## Al2Ca5Sb6 (Pbam), mobile electrons
HSE06 with spin–orbit coupling results
Seebeck coefficient (1e+18 cm⁻³ doping, 600 K): -425 uV/K
Seebeck coefficient (1e+19 cm⁻³ doping, 600 K): -349 uV/K
Seebeck coefficient (1e+20 cm⁻³ doping, 600 K): -160 uV/K
Seebeck coefficient (1e+21 cm⁻³ doping, 600 K): -27 uV/K

## monoclinic Cl6K2Sn, free holes
r²SCAN with spin–orbit coupling results
Seebeck coefficient (1e+18 cm⁻³ doping, 600 K): 799 uV/K
Seebeck coefficient (1e+19 cm⁻³ doping, 600 K): 600 uV/K
Seebeck coefficient (1e+20 cm⁻³ doping, 600 K): 402 uV/K
Seebeck coefficient (1e+21 cm⁻³ doping, 600 K): 206 uV/K

## ordered ZnTe0.2Se0.8 (R3m), mobile electrons
HSE06 with spin–orbit coupling results
Seebeck coefficient (1e+18 cm⁻³ doping, 600 K): -329 uV/K
Seebeck coefficient (1e+19 cm⁻³ doping, 600 K): -150 uV/K
Seebeck coefficient (1e+20 cm⁻³ doping, 600 K): -45 uV/K

## hilgardite-1A (Ca2B5O9Cl·H2O) (P1), free holes
r²SCAN with spin–orbit coupling results
Seebeck coefficient (1e+18 cm⁻³ doping, 600 K): 777 uV/K
Seebeck coefficient (1e+19 cm⁻³ doping, 600 K): 578 uV/K
Seebeck coefficient (1e+20 cm⁻³ doping, 600 K): 379 uV/K
Seebeck coefficient (1e+21 cm⁻³ doping, 600 K): 177 uV/K

## S2SeZn3 (Cc), free holes
HSE06 with spin–orbit coupling results
Seebeck coefficient (1e+18 cm⁻³ doping, 600 K): 643 uV/K
Seebeck coefficient (1e+19 cm⁻³ doping, 600 K): 446 uV/K
Seebeck coefficient (1e+20 cm⁻³ doping, 600 K): 258 uV/K
Seebeck coefficient (1e+21 cm⁻³ doping, 600 K): 110 uV/K

## Ag2Se3Si (Cc), free holes
r²SCAN with spin–orbit coupling results
Seebeck coefficient (1e+18 cm⁻³ doping, 600 K): 732 uV/K
Seebeck coefficient (1e+19 cm⁻³ doping, 600 K): 533 uV/K
Seebeck coefficient (1e+20 cm⁻³ doping, 600 K): 336 uV/K
Seebeck coefficient (1e+21 cm⁻³ doping, 600 K): 139 uV/K

## As2Ba3O8 (R-3m), mobile electrons
HSE06 with spin–orbit coupling results
Seebeck coefficient (1e+18 cm⁻³ doping, 600 K): -468 uV/K
Seebeck coefficient (1e+19 cm⁻³ doping, 600 K): -274 uV/K
Seebeck coefficient (1e+20 cm⁻³ doping, 600 K): -107 uV/K

## BaMg4Si3 (P4/mmm), free holes
r²SCAN with spin–orbit coupling results
remark: The undoped crystal's own electrons and holes change the coefficient by 10 μV/K or more up to 10²¹ per cm³ at 300 K, up to 10²¹ at 600 K and up to 10²¹ at 900 K, and the second set's often at heavier doping and lower temperature too. Those values hang on the overlap, and on giving electrons and holes the same relaxation time. r2SCAN can close a real gap. HSE06 gives these bands no gap
Seebeck coefficient (1e+18 cm⁻³ doping, 600 K): 41 uV/K
Seebeck coefficient (1e+19 cm⁻³ doping, 600 K): 42 uV/K
Seebeck coefficient (1e+20 cm⁻³ doping, 600 K): 52 uV/K
Seebeck coefficient (1e+21 cm⁻³ doping, 600 K): 78 uV/K

## KNO3 (R3m), electrons
HSE06 with spin–orbit coupling results
Seebeck coefficient (1e+18 cm⁻³ doping, 600 K): -721 uV/K
Seebeck coefficient (1e+19 cm⁻³ doping, 600 K): -523 uV/K
Seebeck coefficient (1e+20 cm⁻³ doping, 600 K): -326 uV/K
Seebeck coefficient (1e+21 cm⁻³ doping, 600 K): -143 uV/K

## AuGePr (P6_3mc), free holes
HSE06 results
Seebeck coefficient (1e+18 cm⁻³ doping, 600 K): -13 uV/K
Seebeck coefficient (1e+19 cm⁻³ doping, 600 K): -13 uV/K
Seebeck coefficient (1e+20 cm⁻³ doping, 600 K): -11 uV/K
Seebeck coefficient (1e+21 cm⁻³ doping, 600 K): 16 uV/K

## α-AlBaF5, mobile electrons
r²SCAN with spin–orbit coupling results
Seebeck coefficient (1e+18 cm⁻³ doping, 600 K): -494 uV/K
Seebeck coefficient (1e+19 cm⁻³ doping, 600 K): -298 uV/K
Seebeck coefficient (1e+20 cm⁻³ doping, 600 K): -126 uV/K

## half-Heusler AuSnTm, free holes
HSE06 results
Seebeck coefficient (1e+18 cm⁻³ doping, 600 K): 16 uV/K
Seebeck coefficient (1e+19 cm⁻³ doping, 600 K): 101 uV/K
Seebeck coefficient (1e+20 cm⁻³ doping, 600 K): 178 uV/K
Seebeck coefficient (1e+21 cm⁻³ doping, 600 K): 54 uV/K